DFT results

compound  symmetry  theory  remark  result
In4C3PH11F12  Cm  DFT (r2SCAN)  -  volume of the unit cell 719.8 Å³; number of formula units Z 2; volume per atom 11.61 Å³
Hf2 S2 Se8 Sn3  P3m1, #156  r²SCAN+D3(BJ)  -  cell volume 378.1 Å³; number of formula units Z 1
YbSnSb  Cmcm  BEEF-vdW  -  unit-cell volume 330.5 Å³; number of formula units Z 4; volume per atom 27.54 Å³
scandium(III) sulfide  Fddd, #70  DFT (r2SCAN)  -  unit cell volume (Z = 16) 1708 Å³; volume per atom 21.35 Å³
Mo2 Ti1  Fmmm, #69  EAM (force field)  -  unit-cell volume 194.3 Å³; number of formula units Z 4
Ag3 S3 Se1 V1  R3m, #160  r²SCAN+SOC  -  volume of the unit cell (hexagonal axes) 654.2 Å³; number of formula units Z 3
PbCaH4  Pmn21  DFT (PBE)  -  volume of the conventional unit cell 161.1 Å³; number of atoms in the cell 12
In5P2As2Sb  C2  DFT (r2SCAN)  -  cell volume V 570.3 Å³; number of formula units Z 2; volume per atom 28.52 Å³
B3 Hf2  Cmcm, #63  DFT (r2SCAN)  -  volume of the unit cell (20 atoms) 221.6 Å³
MoRu3Al2  P4/mmm  DFT (r2SCAN)  -  cell volume (6 atoms) 82.53 Å³; volume per atom 13.76 Å³
ordered Hf<sub>0.25</sub>Zr<sub>0.75</sub>SO  Cmmm, #65  MACE-MPA-0 (machine-learned potential)  -  unit cell volume 414.9 Å³; number of atoms in the cell 24; volume per atom 17.29 Å³
Ba1 Mn1 Ni1 P2  I-4m2, #119  DFT (r2SCAN)  -  unit cell volume 180.6 Å³; number of formula units Z 2
double perovskite Ca<sub>2</sub>CrSbO<sub>6</sub>  -  r²SCAN+U  -  unit-cell volume 229.4 Å³; number of atoms in the cell 20
Co4 Cr3 Fe1  Fmm2, #42  MEAM (force field)  -  unit cell volume 363.8 Å³; number of formula units Z 4
KV(SO4)2  R-3  r²SCAN+U  -  volume of the unit cell (hexagonal axes) 473.8 Å³; number of formula units Z 3
CaAuInGa  C2/m  DFT (r2SCAN)  -  conventional cell volume 345.3 Å³; number of atoms in the cell 16
Sb2 Te3 Zn4  I4<sub>1</sub>/amd, #141  r²SCAN+rVV10  -  cell volume V 1037 Å³; number of atoms in the cell 36
monoclinic bismuth titanate  -  r²SCAN+U  -  unit cell volume (38 atoms) 491.0 Å³
inverse Heusler CrFe<sub>2</sub>Ga  -  DFT (PBEsol)  doubtful  unit cell volume 185.9 Å³; number of atoms in the cell 16; volume per atom 11.62 Å³
Y2NiPtC  P4/mmm  hybrid DFT (HSE06)  -  conventional cell volume (Z = 1) 88.12 Å³; volume per atom 17.62 Å³
As1 Co1 S3  C2/m, #12  r²SCAN+rVV10  -  unit cell volume (Z = 4) 365.6 Å³
Ti2PtPd  Cmmm  optB88-vdW  -  unit cell volume (Z = 2) 123.8 Å³
MgH2P2O5  Ama2  DFT (PBE)  -  unit-cell volume 1081 Å³; number of atoms in the cell 40
Be1 Pb3 Sn2 Te6  C2/m, #12  DFT (PBEsol)  -  unit cell volume 725.8 Å³; number of formula units Z 2
Ba2 Bi1 O6 Y1  Fm-3m, #225  HSE06+D3  -  volume of the conventional unit cell (Z = 4) 613.6 Å³
CaHfO3  Imma  PET-MAD-S 1.6 (machine-learned potential)  -  unit cell volume 256.8 Å³; number of atoms in the cell 20
Ge7 Si1 Sn4  P3m1, #156  GFN1-xTB (tight binding)  -  volume of the unit cell (Z = 1) 320.0 Å³; volume per atom 26.66 Å³
Ge1 Si1 Ta2  Pmmm, #47  PET-OMat-S (machine-learned potential)  -  unit-cell volume 65.89 Å³; number of formula units Z 1; volume per atom 16.47 Å³
Li1 Na2 Pa1 S4  P2/m, #10  DFT (r2SCAN)  -  unit cell volume 173.8 Å³; number of atoms in the cell 8
Fe1 Ga1 Mn4  C2/m, #12  DFT (PBEsol)  doubtful  volume of the conventional unit cell (12 atoms) 134.3 Å³; volume per atom 11.19 Å³
Lu2 Se4 Zn1  Fd-3m, #227  HSE06+D3  -  volume of the unit cell 1394 Å³; number of atoms in the cell 56
Cu1 Ga1 Pt2  P4/mmm, #123  r²SCAN+rVV10  -  cell volume 55.20 Å³; number of formula units Z 1